{"formula": "hexagonal Zr3Sn", "sg": "P63/mmc", "xc": "LDA", "volume of the conventional unit cell [Å³]": 168.6, "number of atoms in the cell": 8}
{"formula": "WOsSn", "sg": "F-43m", "xc": "r2SCAN", "volume of the conventional unit cell [Å³]": 229.4, "number of atoms in the cell": 12, "volume per atom [Å³]": 19.12}
{"formula": "Ra4AsI5", "sg": "Immm", "xc": "r2SCAN+rVV10", "volume of the conventional unit cell (20 atoms) [Å³]": 986.8, "volume per atom [Å³]": 49.34}
{"formula": "trigonal RbGaPH", "sg": "P3m1", "xc": "r2SCAN+D3(BJ)", "volume of the conventional unit cell (4 atoms) [Å³]": 83.59, "volume per atom [Å³]": 20.90}
{"formula": "MoNiAs", "sg": "P-62m", "xc": "PBE", "volume of the conventional unit cell (Z = 3) [Å³]": 122.9}
{"formula": "wurtzite MgTe", "xc": "WC", "volume of the conventional unit cell [Å³]": 133.4, "number of atoms in the cell": 4}
{"formula": "KCuZr(CN2)3", "sg": "P63", "xc": "r2SCANh", "volume of the conventional unit cell [Å³]": 339.4, "number of atoms in the cell": 24}
{"formula": "hexagonal La2YCuO5", "sg": "P-6m2", "xc": "r2SCAN", "volume of the conventional unit cell (Z = 1) [Å³]": 156.0}
{"formula": "tetragonal LaNpO2Cl2", "sg": "P4mm", "xc": "r2SCAN+U", "volume of the conventional unit cell [Å³]": 115.1, "number of atoms in the cell": 6, "volume per atom [Å³]": 19.18}
{"formula": "tetragonal Sr2ScO3Br", "sg": "P4/nmm", "xc": "r2SCAN+rVV10", "volume of the conventional unit cell [Å³]": 244.6, "number of atoms in the cell": 14}
{"formula": "Li2SiP2", "sg": "P-4m2", "xc": "r2SCAN", "volume of the conventional unit cell (5 atoms) [Å³]": 79.25, "volume per atom [Å³]": 15.85}
{"formula": "B1 GdN", "xc": "vdW-DF3-opt2", "volume of the conventional unit cell (Z = 4) [Å³]": 121.7}
{"formula": "tetragonal K2MgSnS4", "sg": "I-42m", "xc": "MACE-MPA-0 (machine-learned potential)", "volume of the conventional unit cell (Z = 2) [Å³]": 420.0}
{"formula": "orthorhombic CoNi2Cu3", "sg": "Pmmm", "xc": "MACE-MPA-0 (machine-learned potential)", "volume of the conventional unit cell [Å³]": 68.55, "number of formula units Z": 1, "volume per atom [Å³]": 11.42}
{"formula": "rhombohedral La2MgNi9", "sg": "R3m", "xc": "r2SCAN", "volume of the conventional unit cell (hexagonal axes) [Å³]": 514.4, "number of atoms in the cell": 36}
{"formula": "trigonal Ni2Au", "sg": "P-3m1", "xc": "PBEsol", "volume of the conventional unit cell (3 atoms) [Å³]": 38.84}